DFT results

ZnIn3S4 (P3m1) / r2SCAN+rVV10 / E_form: -0.6 eV/atom
cubic lanthanum oxide (110)/cubic indium antimonide (110) / r2SCAN+rVV10 / work of separation (WoS): 0.47 J/m2 / shortest distance across the interface: 2.10 Å / interface dipole Δ: -1.47 eV